{"formula": "CaPb2MgTe2O12", "sg": "Cmm2", "xc": "r²SCAN+rVV10", "conventional cell volume [Å³]": 451.8, "number of formula units Z": 2}
{"formula": "Pd7Hg", "sg": "Fm-3m", "xc": "mBEEF", "conventional cell volume [Å³]": 491.2, "number of formula units Z": 4}
{"formula": "PtAg5", "sg": "Cmmm", "xc": "r²SCAN+SOC", "conventional cell volume (Z = 2) [Å³]": 201.7}
{"formula": "KCoC4O4", "sg": "R3", "xc": "r²SCAN+rVV10", "conventional cell volume (hexagonal axes) [Å³]": 595.5, "number of atoms in the cell": 30}
{"formula": "PdAu2Al4", "sg": "R-3m", "xc": "vdW-DF-C09", "conventional cell volume (hexagonal axes, Z = 3) [Å³]": 380.0, "volume per atom [Å³]": 18.10}
{"formula": "Co2CuGe3", "sg": "P63/mcm", "xc": "r2SCAN meta-GGA", "conventional cell volume (12 atoms) [Å³]": 168.2}
{"formula": "ScTiCu2", "sg": "Pmma", "xc": "SevenNet-l3i5 (machine-learned potential)", "remark": "doubtful", "conventional cell volume (Z = 2) [Å³]": 128.0}
{"formula": "CoThN", "sg": "P42/mmc", "xc": "r2SCAN meta-GGA", "conventional cell volume [Å³]": 95.82, "number of atoms in the cell": 6}
{"formula": "ordered W0.5Mo2.5Nb", "sg": "I4/mmm", "xc": "BEEF-vdW", "conventional cell volume (16 atoms) [Å³]": 262.6, "volume per atom [Å³]": 16.41}
{"formula": "NbWS4", "sg": "Cm", "xc": "optB88-vdW", "conventional cell volume [Å³]": 228.5, "number of formula units Z": 2}
{"formula": "HfTa2W8", "sg": "C2/m", "xc": "DFT (PBEsol)", "conventional cell volume [Å³]": 358.7, "number of atoms in the cell": 22}
{"formula": "Cu2HgGa2S5", "sg": "Cm", "xc": "MACE-MPA-0 (machine-learned potential)", "conventional cell volume [Å³]": 413.7, "number of formula units Z": 2}